formula  space group  method  result
VFe₃Si₂  P-3m1  DFT (r2SCAN)  product of resistivity and electron mean free path along the least favourable axis 63.4 ×10⁻¹⁶ Ω m²
NiPtIn₄  P4/mmm  DFT (r2SCAN)  product of resistivity and electron mean free path along the least favourable axis 11.5 ×10⁻¹⁶ Ω m²
MoIr2Ge3  Pmc21  DFT (r2SCAN)  product of resistivity and electron mean free path along the least favourable axis 31.5 ×10⁻¹⁶ Ω m²
NiTh5Se4  I4/m  r2SCAN+rVV10  product of resistivity and electron mean free path along the least favourable axis 34.5 ×10⁻¹⁶ Ω m²
Hf₂MnZn  P4/mmm  DFT (r2SCAN)  product of resistivity and electron mean free path along the least favourable axis 16.3 ×10⁻¹⁶ Ω m²; degree of transport spin polarisation -5 %
LaPt₂Al₄Si  P4/nmm  DFT (r2SCAN)  product of resistivity and electron mean free path along the least favourable axis 30.6 ×10⁻¹⁶ Ω m²
Y₄SbTe₃  I4/mmm  r2SCAN+rVV10  product of resistivity and electron mean free path along the least favourable axis 23.8 ×10⁻¹⁶ Ω m²
BaIn2GaGe  Imm2  DFT (r2SCAN)  product of resistivity and electron mean free path along the least favourable axis 117 ×10⁻¹⁶ Ω m²
Sc₆PtCu₂  Immm  DFT (r2SCAN)  product of resistivity and electron mean free path along the least favourable axis 27.7 ×10⁻¹⁶ Ω m²; degree of transport spin polarisation 11 %
Ba₄SrAg₅  P4/mmm  DFT (r2SCAN)  product of resistivity and electron mean free path along the least favourable axis 17.9 ×10⁻¹⁶ Ω m²
Hf₆PtAl₂  P-62m  DFT (r2SCAN)  product of resistivity and electron mean free path along the least favourable axis 48.5 ×10⁻¹⁶ Ω m²
Mg₅ZnSn  P4/mmm  DFT (r2SCAN)  product of resistivity and electron mean free path along the least favourable axis 20.6 ×10⁻¹⁶ Ω m²